Computed values

Calculations on a vacant Ba site in double perovskite Ba2ZnMoO6 with r2SCAN with HSE06 band edges (remark: further charges may be stable) yield a (2+/3+) level relative to the valence band maximum of 0.89 eV, a (2+/3+) level's depth below the conduction band minimum of 2.73 eV, a (2−/2+) level relative to the valence band maximum of 1.13 eV and a (2−/2+) level's depth below the conduction band minimum of 2.50 eV.

With r2SCAN meta-GGA, we obtain for Ti2Mo (Pnma) a principal EFG component Vzz at the Mo site of 7.01 ×10²¹ V/m², an EFG asymmetry (Mo) of 0.15, an abs(CQ) for Mo of 3.73 MHz and a highest pure quadrupole resonance frequency of molybdenum of 1.11 MHz.

With r2SCAN+rVV10, we obtain for KTl2SbCl6 (R3) an ab-plane effective electron mass of 1.9 m_0 and an effective mass of electrons along the crystallographic c axis of 1.0 m_0.

Calculations on Mo on the Hf site in O-Hf-Si glass (16.7 at.% Hf and 16.7 at.% Si, balance O) (mean over sites) with HSE06 hybrid DFT (remark: this method failed its lab check; a learned potential made the glass) yield a defect U_eff, charge state +1 of 0.89 eV and a defect U_eff, charge state 0 of 0.91 eV.

With r2SCAN+rVV10, we obtain for a (-111)-oriented surface of AgBSe2 (P-1) (Ag termination above Se, from the bulk band edges) a surface electron affinity χ of 4.26 eV.

With r2SCAN meta-GGA, we obtain for kotulskite (PdTe) a bulk modulus B0 of 105 GPa.

With r2SCAN+rVV10, we obtain for La2ZnRhSe6 (P2_1/c) a theoretical density of 6.71 g/cm³, an energy above the convex hull of competing phases of 62 meV per atom and a cohesive energy (E_coh) of 4.66 eV atom⁻¹.

With r2SCAN meta-GGA, we obtain for ZrFePt4 (F-43m) a DOS within ~0.2 eV of EF of 1.027 states/eV per atom, a spin polarization near EF of -66.12 % and a maximum local spin moment of 3.309 Bohr magnetons.

With PET-OMat-S (machine-learned potential), we obtain for Zn2SnGeAs4 (I-4) a softest optical mode frequency at q = 0 (negative if unstable) of 62.73 cm^-1, a lattice thermal conductivity (κxx + κyy + κzz)/3 at 300 K of 11.34 W/m-K, a κ_lat ⊥ c at 300 K of 11.34 W/m-K, a κL along the c axis at 300 K of 11.32 W/m-K and an orientation-averaged phonon thermal conductivity at 300 K for isotopically pure material of 11.59 W/m-K.

Calculations on Mo15Ru (Pm-3m) with PET-OMat-S (machine-learned potential) yield a GH of 107.2 GPa, an E_VRH of 280.9 GPa, a second-order elastic constant C11 of 417.7 GPa, a second-order elastic constant C12 of 160.3 GPa, a second-order elastic constant C44 of 94.89 GPa and a Hill-averaged Poisson ratio of 0.310.

Calculations on nickelblödite (Na2Ni(SO4)2·4H2O) with r2SCAN+U shifted to the HSE06 gap yield a n(0) of 1.54, a high-frequency dielectric constant of 2.37, a n(589 nm) of 1.55, a long-wavelength birefringence of 0.012, a birefringence at 589 nm of 0.012 and a Vd of 79. As measured, it has a refractive index of 1.513 (at 589 nm, least principal value).

With r2SCAN meta-GGA, we obtain for TaNb6Sb (Amm2) a principal EFG component Vzz at the Ta site of -13.8 ×10²¹ V/m², an EFG asymmetry (Ta) of 0.49, an abs(CQ) for Ta of 1058 MHz, a highest pure quadrupole resonance frequency of tantalum of 221 MHz, a principal EFG component Vzz at the Sb site of -6.78 ×10²¹ V/m² and an EFG asymmetry (Sb) of 0.27.

Calculations on LaBi3 (I4/mmm) with r2SCAN+rVV10 yield a G-modulus of 11.5 GPa, an E of 32.4 GPa, a lateral contraction ratio ν of 0.41, a theoretical density of 10.2 g/cm³, a bulk modulus under hydrostatic loading of 55.7 GPa and a universal anisotropic index of 11.

With DFT (PBEsol), we obtain for TiNi2Al3 (P4/mmm) a softest optical mode frequency at q = 0 (negative if unstable) of 144.0 cm^-1.

With r2SCAN+rVV10, we obtain for Pnma Co2Si(101) on P-6m2 InSe(0001) (remark: this method failed a lab check: work of separation) a work of separation W_sep of 1.03 J/m2.

With DFT (PBEsol), we obtain for Al2AsBi (C222) a softest optical mode frequency at q = 0 (negative if unstable) of 46.61 cm^-1, a lattice thermal conductivity (κxx + κyy + κzz)/3 at 300 K of 11.45 W/m-K and an orientation-averaged phonon thermal conductivity at 300 K for isotopically pure material of 11.45 W/m-K.

Calculations on La5Pd2Ga (I4/mcm) with r2SCAN meta-GGA yield a real part of the relative permittivity at 633 nm of -8.2 and an Im(ε) at 633 nm of 19.

Calculations on a (10-10)-oriented surface of Ba6NiPd (P-31c) (Ba4Pd termination above Ba4Ni2) with r2SCAN meta-GGA yield a surface energy σ of 0.37 J/m2.

With r2SCAN+rVV10, we obtain for a (101)-oriented surface of In4As3S (I-42m) a surface energy σ of 0.44 J/m2.

Calculations on a vacant Ge site in stannite-type Cu2HgGeS4 (in the growth that favours it most) with r2SCAN with HSE06 band edges (remark: further charges may be stable) yield an E_f(q = -4, EF = E_VBM) of 7.36 eV.

With r2SCAN+U+rVV10 shifted to the HSE06 gap, we obtain for CrHCl4 (C2/c) a lowest photon energy with direct absorption coefficient α_dir ≥ 1 μm⁻¹ of 4.12 eV, a calculated optical absorption onset relative to Eg of 0.02 eV, a lowest photon energy with direct absorption coefficient α_dir ≥ 10 μm⁻¹ of 4.61 eV, a linear absorption coefficient (direct transitions, 589 nm) of 0.00 per μm and an ideal solar cell efficiency for a 0.5 μm thick absorber with direct absorption only of 0.0 %.

With r2SCAN meta-GGA, we obtain for SmCr2B6 (Immm) a density of states at the Fermi level of 0.33 per eV per atom.

With r2SCAN meta-GGA, we obtain for a (10-12)-oriented surface of FeRu2B (P6_3/mmc) a surface energy σ of 2.65 J/m2.

Calculations on Y3CuSiS7 (P63) with r2SCAN meta-GGA yield an Y RMS displacement per axis at 298 K of 0.087 Å, a Cu RMS displacement per axis at 298 K of 0.104 Å, a Si RMS displacement per axis at 298 K of 0.079 Å and a S RMS displacement per axis at 298 K of 0.086 Å.

With PBE0, we obtain for a vacant F site paired with Y on the Ca site in CaF2 (Fm-3m) a binding energy ((Y_Ca-Vac_F)[2+] formed from Y_Ca[+] + Vac_F[+], positive if bound) of -0.63 eV, a binding energy ((Y_Ca-Vac_F)[+] formed from Y_Ca[+] + Vac_F[0], positive if bound) of 0.05 eV, a binding energy ((Y_Ca-Vac_F)[0] formed from Y_Ca[+] + Vac_F[−], positive if bound) of 0.94 eV and a binding energy ((Y_Ca-Vac_F)[−] formed from Y_Ca[0] + Vac_F[−], positive if bound) of 0.67 eV.

Calculations on Rh2Pt (Pnma) with r2SCAN meta-GGA yield a ħω_p (intraband, unscreened) of 8.25 eV, a smallest principal Drude plasma energy ħω_p of 7.99 eV, a plasmonic FOM (−Re ε/Im ε) at 633 nm of 1.2, a total solar absorptance of an opaque surface of 17 %, a daylight transmission at 10 nm thickness of 12 % and a hyperbolic window width of 0.00 eV.

Calculations on Rb3CoCl5 (I4/mcm) with r2SCAN+U+rVV10 shifted to the HSE06 gap yield a n(0) of 1.63, a high-frequency dielectric constant of 2.65, a n(589 nm) of 1.65, a long-wavelength birefringence of 0.006, a birefringence at 589 nm of 0.007 and a Vd of 46.

With r2SCAN+rVV10, we obtain for C11H15NO2 (P2_1) an electron effective mass for density of states calculations of 4.9 m_0, a Nc at 300 K of 2.7e+20 cm⁻³, an energy offset of the second conduction band from the first of 0.05 eV, an effective mass of holes of 7.0 m_0, a hole density-of-states effective mass of 5.7 m_0 and a valence band effective density of states Nv at 300 K of 3.4e+20 cm⁻³.

Calculations on F on the Se site in PdGeSeS2 (C2/m) (in the growth that favours it most) with r2SCAN+rVV10 with HSE06 band edges yield an E_f(q = +1, EF = E_VBM) of 0.76 eV, an E_f(q = 0, EF = E_VBM) of 1.91 eV and an E_f(q = -1, EF = E_VBM) of 3.42 eV.

With r2SCAN+rVV10 with HSE06 band edges, we obtain for Li on the Cd site in CdAlAsSe (R3m) (remark: further charges may be stable) a (−/0) level relative to the valence band maximum of 0.46 eV and a (−/0) level's depth below the conduction band minimum of 1.55 eV.

Calculations on PtAsTe4 (C2/m) with r2SCAN+rVV10 yield a C11 of 84.6 GPa, a C12 of 26.9 GPa, a C13 of 43.3 GPa, a C22 of 122 GPa, a C23 of 59.7 GPa and a C33 of 65.7 GPa.

Calculations on TiRh3 on 6H-SiC(000-1) with r2SCAN meta-GGA yield an interface energy of 0.74 J/m2.